Computed values

1. monoclinic Sr2Ca3Sn4 (space group P2_1/c): r2SCAN DOS at the Fermi level 0.78 per eV per atom
2. Sc2S3-type Yb2Se3: r²SCAN+rVV10 DOS at the Fermi level 0.72 per eV per atom
3. D03 Fe3Ni: r2SCAN DOS at the Fermi level 0.69 per eV per atom
4. orthorhombic La2Ag3In5 (space group Cmc2_1): r2SCAN DOS at the Fermi level 0.41 per eV per atom
5. orthorhombic MnRh6Ga5 (space group Cmmm): r2SCAN DOS at the Fermi level 0.18 per eV per atom
6. cubic LiMgPdSn (space group F-43m): r2SCAN DOS at the Fermi level 0.26 per eV per atom
7. tetragonal RuPd4Pt15 (space group P4/mmm): r2SCAN DOS at the Fermi level 1.63 per eV per atom
8. orthorhombic Rh2IrPt (space group Pmmm): r2SCAN DOS at the Fermi level 1.12 per eV per atom
9. SrAuAl6 (space group P4/mmm): r2SCAN DOS at the Fermi level 0.21 per eV per atom
10. Sr3MnAs3 (space group Pnma): r²SCAN+rVV10 DOS at the Fermi level 0.28 per eV per atom
11. orthorhombic Ti2Ta3B6 (space group Cmmm): r2SCAN DOS at the Fermi level 0.21 per eV per atom
12. hexagonal Hf3Zr3MnSb2 (space group P-62m): r2SCAN DOS at the Fermi level 0.44 per eV per atom
13. rhombohedral Sc4CoRu2Ga (space group R-3m): r2SCAN DOS at the Fermi level 0.53 per eV per atom
14. monoclinic YZrAu (space group P2_1/m): r2SCAN DOS at the Fermi level 0.83 per eV per atom
15. tetragonal NdPt3B (space group P4mm): r2SCAN DOS at the Fermi level 0.12 per eV per atom
16. monoclinic Ce2NbWN6 (space group P2_1/c): r2SCAN DOS at the Fermi level 0.43 per eV per atom
17. tetragonal Ba2Au3Zn4Ga (space group P-4m2): r2SCAN DOS at the Fermi level 0.47 per eV per atom
18. TaNb3Mo4 (space group Pmmm): r2SCAN DOS at the Fermi level 0.57 per eV per atom
19. monoclinic TiTa2Nb3 (space group C2/m): r2SCAN DOS at the Fermi level 1.49 per eV per atom
20. monoclinic Zr3Be2B4 (space group C2/m): r2SCAN DOS at the Fermi level 0.29 per eV per atom
21. orthorhombic Sr3Mg3In8 (space group Immm): r2SCAN DOS at the Fermi level 0.32 per eV per atom
22. monoclinic Ca3AgSi3 (space group C2/m): r2SCAN DOS at the Fermi level 0.21 per eV per atom
23. orthorhombic LaIrSn2 (space group Cmcm): r2SCAN DOS at the Fermi level 0.44 per eV per atom
24. orthorhombic Ca3Ag4Ge4 (space group Immm): r2SCAN DOS at the Fermi level 0.44 per eV per atom
25. Hf2Ta5Fe6 (space group R-3m): r2SCAN DOS at the Fermi level 0.77 per eV per atom
26. cubic LiPuRuRh (space group F-43m): r2SCAN DOS at the Fermi level 0.86 per eV per atom
27. hexagonal NiTa3S6 (space group P6_322): r2SCAN DOS at the Fermi level 0.25 per eV per atom
28. monoclinic YNi3Ge2 (space group C2/m): r2SCAN DOS at the Fermi level 0.50 per eV per atom
29. orthorhombic Au2PbBi (space group Amm2): r2SCAN DOS at the Fermi level 0.42 per eV per atom
30. hexagonal RuNb4S8 (space group P6_3/mmc): r2SCAN DOS at the Fermi level 0.25 per eV per atom
31. cubic WMoMn4 (space group F-43m): r2SCAN DOS at the Fermi level 0.65 per eV per atom
32. orthorhombic LuNiAl2 (space group Cmcm): r2SCAN DOS at the Fermi level 0.37 per eV per atom